| crystal | space group | theory | result |
|---|---|---|---|
| ideal beta-cristobalite GeO₂ | - | WC | conventional cell volume (Z = 8) 502.4 Å³; volume per atom 20.93 Å³ |
| LaAgInGa₂ | Imm2 | r²SCAN | unit-cell volume (Z = 2) 222.3 Å³ |
| Li3Ni(PO4)2 | C2/m | r²SCAN+U | conventional cell volume (28 atoms) 265.7 Å³; volume per atom 9.490 Å³ |
| CdZnOF₂ | Cc | rev-vdW-DF2 | unit cell volume (Z = 4) 269.2 Å³ |
| Al₂AsP | P4̄m2 | r²SCAN+rVV10 | cell volume V 86.16 Å³; number of formula units Z 1; volume per atom 21.54 Å³ |
| Zr4CN3 | Pm-3m | r²SCAN | unit cell volume 98.41 Å³; number of atoms in the cell 8; volume per atom 12.30 Å³ |
| SrAg₂GeSe₄ | I222 | r²SCAN+rVV10 | conventional cell volume 401.8 Å³; number of formula units Z 2; volume per atom 25.11 Å³ |
| Hf₂TiVO₈ | Pmmm | SevenNet-l3i5 (machine-learned potential) | cell volume 279.5 Å³; number of atoms in the cell 24; volume per atom 11.65 Å³ |
| Nb₅GaSb₂ | I4/mcm | r²SCAN | unit-cell volume 585.3 Å³; number of formula units Z 4 |
| TiV₂Mo | Fm3̄m | GGA-PBE | volume of the conventional unit cell 236.2 Å³; number of formula units Z 4; volume per atom 14.76 Å³ |
| GaTe | R-3m | rVV10 | unit cell volume (hexagonal axes, Z = 6) 380.3 Å³ |
| V4C2AsCl | P-6m2 | SevenNet-0 (machine-learned potential) | volume of the conventional unit cell 100.6 Å³; number of formula units Z 1; volume per atom 12.57 Å³ |